Computed values

Ca3SbBrCl2 (space group P4/mmm)
functional: hybrid DFT (HSE06)
calculated minimum direct band gap: 2.581 eV

Y5Si2Bi (space group I4/mcm)
functional: DFT (r2SCAN)
magnetic moment: 0.23 μB per atom

monoclinic Sr2Ir2In3Sn (space group #8)
functional: DFT (r2SCAN)
electric field gradient V_zz at Sn: 14.3 ×10²¹ V/m²
Sn-site field-gradient asymmetry parameter: 0.23

orthorhombic osmium ditelluride (OsTe2) (space group #58), substitutional fluorine impurity at the tellurium site (F(Te))
functional: r2SCAN with HSE06 band edges
remark: further charges may be stable
ZPL position for hole capture by a center of charge -1: 0.57 eV
structural relaxation energy after a defect of charge -1 captures a hole: 0.25 eV
mean energy of the phonons coupled to hole capture by a centre of charge -1: 19 meV
lower limit on the Huang–Rhys factor for hole capture by a center of charge -1: 13.1
classical hole capture barrier (q = -1): 0.10 eV
luminescence peak if a centre of charge -1 captures a hole radiatively: 0.32 eV

tetragonal Ta3Cu2(1 1 2) slab (space group #139)
functional: r2SCAN+rVV10
specific surface energy: 2.87 J/m^2

LiPd(10-11)/In4Sn3O12(001) junction
functional: r2SCAN+rVV10
remark: this method failed a lab check: work of separation
work of interfacial separation: 2.64 J/m^2

tetragonal Fe2TiSn (space group #123)
functional: DFT (r2SCAN)
magnetic moment: 1.06 μB per atom

tetragonal AgCuAsO4 (space group #82)
functional: DFT (r2SCAN)
ratio of bulk to shear moduli (K/G): 2.48
v_l: 4.39 km s⁻¹
sound velocity v_T (shear mode): 2.25 km s⁻¹
average speed of sound: 2.52 km s⁻¹
T_Debye: 315 K
glass limit of κ_lat: 0.87 W/(m K)

trigonal Cs3Hg2NiF9 (space group #164)
functional: r2SCAN+U
nearest-neighbour bond length d(Ni–F): 2.04 Å
nearest-neighbour bond length d(Hg–F): 2.30 Å
nearest-neighbour bond length d(Cs–F): 3.13 Å

copper zinc germanium sulfide (001)/hafnium oxide (010) (Pbca) junction
functional: r2SCAN+rVV10
work of interfacial separation: 0.96 J/m^2
closest atomic contact across the interface: 1.91 Å
interface dipole barrier: -0.66 eV

cubic Sc3Au (space group #223)
functional: PET-OMat-S (machine-learned potential)
minimum optical phonon frequency ω_min at the Γ point (imaginary modes negative): -28.11 1/cm

zinc-blende ZnTe
functional: a fit to the RPA's screening (on r2SCAN's bands)
screening parameter μ: 1.17 Å⁻¹

hexagonal barium zinc orthosilicate (BaZnSiO4) (space group #173)
functional: r2SCAN shifted to the HSE06 gap
direct absorption onset at α = 1 μm⁻¹: 5.95 eV
calculated absorption onset energy minus bandgap: 0.49 eV
direct absorption onset at α = 10 μm⁻¹: 6.93 eV
α_dir(589 nm): 0.00 per μm
maximum theoretical PV efficiency for a 0.5-micrometer-thick absorber (direct absorption only): 0.0 %

YZrB4 (space group P6/mmm)
functional: hybrid DFT (HSE06)
mean atomic volume: 11.0 Å^3/atom

rhombohedral Ta6NbCo6 (space group #166)
functional: DFT (r2SCAN)
resistivity–mean free path product along the worst axis: 19.1 ×10⁻¹⁶ Ω m²
spin polarization P of the electric current: -5 %

tetragonal Tl4CdHgSi2Te8 (space group #111)
functional: DFT (LDA)
electron band mass: 0.16 m0